crystal & symmetry & system & method & remark & result \\
\hline
ZnSr$_2$NAs & P2$_1$/m, monoclinic & (100) facet, 19.5 Å film & PBEsol+U & - & surface ionization potential 2.27 eV \\
LiAlP2S6 & - & sheet & sX-LDA & - & ionization potential 7.15 eV \\
TaFeSr$_2$O$_6$ & P2$_1$/c, monoclinic & (10$\bar{1}$) facet, 2 O termination above O, from the bulk band edges & HSE & - & surface ionization potential 7.16 eV \\
AgLaO$_2$ & R$\bar{3}$m, rhombohedral & (01$\bar{1}$2) facet & r²SCAN & - & surface ionization potential 4.80 eV \\
cubic perovskite SrCsF$_3$ & - & (110) facet, half a layer of F termination above CsSrF, from the bulk band edges & r²SCAN & - & surface ionization potential 7.88 eV \\
AlGaCu$_2$O$_4$ & P$\bar{3}$m1, trigonal & (10$\bar{1}$1) facet, half a layer of Ga termination above O, from the bulk band edges & r²SCAN & - & surface ionization potential 4.36 eV \\
ZrCu$_2$Na$_2$S$_4$ & C2/m, monoclinic & (010) facet, ZrCu2Na2S4 termination above ZrCu2Na2S4, from the bulk band edges & HSE & - & surface ionization potential 4.19 eV \\
Sb$_2$S$_3$ & - & 2D sheet, -0.8% uniaxial strain along a shortest lattice vector & PBEsol+D3 & - & ionization potential 5.51 eV \\
HgCdTe2 & P-4m2 & (100) surface, ending in HgTe over CdTe, from the bulk band edges & HSE & - & surface ionization potential 5.55 eV \\
Cu$_3$YS$_3$ & Pnma, orthorhombic & (011) facet & r²SCAN & - & surface ionization potential 5.12 eV \\
Cu$_2$Sr$_4$O$_7$ & Cmmm, orthorhombic & (110) facet & r²SCAN+rVV10 & - & surface ionization potential 2.81 eV \\
cubic Mg$_3$N$_2$ & - & (201) facet, half a layer of Mg termination above Mg (out of Mg$_2$N), N, MgN (out of Mg$_2$N), half a layer of Mg and Mg, from the bulk band edges & r²SCAN & - & surface ionization potential 4.01 eV \\
β-UCdO$_4$ & - & (100) facet & r²SCAN & - & surface ionization potential 7.07 eV \\
HgBeSe2 & I-42d & (101) surface, ending in half a plane of Se over Hg, from the bulk band edges & HSE & - & surface ionization potential 6.40 eV \\
BaAg2SiSe4 & I-42m & (101) surface, ending in half a plane of Ba over Se, from the bulk band edges & HSE & - & surface ionization potential 3.51 eV \\
C$_6$H$_8$CdN$_{10}$O$_4$ & C2/c, monoclinic & (001) facet, H termination above H, C, half a layer of N, O, CNH, C, 2 N and H, from the bulk band edges & r²SCAN+rVV10 & - & surface ionization potential 5.78 eV \\
Ti$_2$Si$_2$O$_7$ & C2/m, monoclinic & (001) facet, Si termination above O, from the bulk band edges & r²SCAN+U & - & surface ionization potential 5.21 eV \\
BaSiF$_6$ & R$\bar{3}$m, rhombohedral & (11$\bar{2}$0) facet, 10.8 Å film & LDA & - & surface ionization potential 8.73 eV \\
SrCrF4 & I4/mcm & (101) surface, ending in F over Sr, from the bulk band edges & r²SCAN+U & - & surface ionization potential 3.81 eV \\
MnLaN$_2$ & Pmmn, orthorhombic & (100) facet, MnLaN2 termination above MnLaN2, from the bulk band edges & HSE & - & surface ionization potential 3.30 eV \\
Bi$_4$Mg$_5$Ba & P$\bar{3}$m1, trigonal & (0001) facet, half a layer of Mg termination above Bi, from the bulk band edges & HSE & - & surface ionization potential 4.18 eV \\
PdSiSe3 & C2/m & (20-1) surface, ending in Se over Pd, from the bulk band edges & r²SCAN+rVV10 & - & surface ionization potential 5.75 eV \\
GaIn$_7$O$_{12}$ & C2/c, monoclinic & (110) facet, InO$_2$ termination above In$_2$O$_2$, from the bulk band edges & r²SCAN & - & surface ionization potential 6.29 eV \\
CsNH$_4$O & P2$_1$/c, monoclinic & (001) facet, H (out of CsH$_2$) termination above O, O, H, CsH (out of CsH$_2$), H, N, H, 2 H, Cs, H, N, N, H, Cs, 2 H, H, N, H and CsH$_2$, from the bulk band edges & HSE & - & surface ionization potential 5.77 eV \\
BiAc$_2$O$_2$ & Cmce, orthorhombic & (312) facet & r²SCAN & - & surface ionization potential 3.02 eV \\
MnCaSr$_3$O$_6$ & R$\bar{3}$c, rhombohedral & (01$\bar{1}$2) facet, half a layer of SrCa termination above O, from the bulk band edges & HSE & - & surface ionization potential 3.28 eV \\
GeS$_2$ & I$\bar{4}$2d, tetragonal & (001) facet, half a layer of Ge termination above 2 S, from the bulk band edges & r²SCAN & - & surface ionization potential 6.84 eV \\
anti-Ruddlesden–Popper Ba$_4$As$_2$O & - & (101) facet, half a layer of BaO termination above Ba, from the bulk band edges & HSE & - & surface ionization potential 2.31 eV \\
Sn$_4$SrTe$_5$ & Immm, orthorhombic & (011) facet, half a layer of Te termination above Sn, Te, Sn, Te and Sr, from the bulk band edges & r²SCAN+rVV10 & - & surface ionization potential 4.50 eV \\
half-Heusler NiTbSb & - & (100) facet, Ni termination above TbSb, from the bulk band edges & r²SCAN & 4f levels left out & surface ionization potential 3.88 eV \\
IrCoCa$_3$O$_6$ & R$\bar{3}$c, rhombohedral & (01$\bar{1}$2) facet, O termination above Ca, from the bulk band edges & HSE & - & surface ionization potential 5.66 eV \\
ZrMgLu$_3$N$_5$ & Cm, monoclinic & (010) facet & r²SCAN & - & surface ionization potential 3.52 eV \\